Computed values

| Formula | Space group | Functional | Remark | Magnetic moment [μB/formula unit] |
|---|---|---|---|---|
| Sc5PdGe2 | Cmcm | revTPSS | - | 0.00 |
| orthorhombic perovskite LaInO3 | - | DFT-r2SCAN | - | 0.00 |
| B2 Y3 | P-6m2, No. 187 | DFT-r2SCAN | the magnetic order is undecided | 0.71 |
| Ba1 Pd1 | Cmcm, No. 63 | DFT-r2SCAN | - | 0.00 |
| Co2Pt7 | Fmmm | SOGGA | - | 6.27 |
| Be2 Ga1 Li1 S4 | I-42m, No. 121 | DFT-r2SCAN | - | 0.00 |
| Ag2 Co2 Ru3 | Cm, No. 8 | HSEsol | doubtful: it relaxed to a cell whose proportions differ from the given one's by over 8%; another spin order may be lower | 8.58 |
| Hg1 Mo2 Te4 | P-3m1, No. 164 | r2SCAN+rVV10 | - | 0.00 |
| Cl2 S5 Sb4 | Pnma, No. 62 | r2SCAN+rVV10 | - | 0.00 |
| Cs1 F3 Tl1 | I4/m, No. 87 | r2SCAN+rVV10 | - | 0.00 |
| Ir1 Sn1 U1 | P-62m, No. 189 | DFT-HSE06 | other calculations of this phase find no net moment | 2.11 |
| Ca1 F6 Pt1 | R-3, No. 148 | DFT-r2SCAN | - | 0.00 |
| Cl8 Pu1 Sn2 Tl1 | P-1, No. 2 | r2SCAN+U | - | 5.00 |
| CsCd4Sb2I3 | P-4m2 | r2SCAN+rVV10 | - | 0.00 |
| PtO(OH) | Pmn21 | DFT-HSE06 | - | 0.00 |
| Cu1 Pd1 Pt1 | P3m1, No. 156 | DFT-r2SCAN | - | 0.00 |
| UGeTe | I4/mmm | LDA+SOC | other calculations of this phase find no net moment | 1.16 |
| BaDyAuSe3 | Cmcm | r2SCAN+rVV10 | 4f moments left out | 0.00 |
| Co1 Pt2 | Immm, No. 71 | DFT-HSE06 | - | 2.87 |
| InSn4Te5 | R-3m | DFT-r2SCAN | - | 0.00 |
| Fe3 H3 O11 P2 | Pbcn, No. 60 | r2SCAN+U | - | 0.00 |
| Cd1 Co8 Si6 Zn1 | R3, No. 146 | DFT-r2SCAN | another spin order may be lower | 4.40 |
| TiTa5Fe6 | Immm | DFT-r2SCAN | - | 4.96 |
| Ga2 In1 La1 O6 | Pbca, No. 61 | DFT-r2SCAN | - | 0.00 |
| NaCl-type LaP | - | DFT-HSE06 | - | 0.00 |
| K1 Te2 Tl1 | P63/mmc, No. 194 | r2SCAN+rVV10 | - | 0.00 |
| Fe1 P2 W1 | P63/mmc, No. 194 | DFT-r2SCAN | - | 0.00 |
| B2 O3 | I4/mcm, No. 140 | DFT-r2SCAN | - | 0.00 |
| K2 O6 Si1 Te1 | R3, No. 146 | r2SCAN+rVV10 | - | 0.00 |
| Cu4As6N12O | I-43m | DFT (LDA) | another spin order may be lower | 2.36 |
| O1 Se1 Te1 | R-3m, No. 166 | r2SCAN+rVV10 | - | 0.00 |
| Cs1 Ir3 O6 | Cmcm, No. 63 | DFT-r2SCAN | - | 0.00 |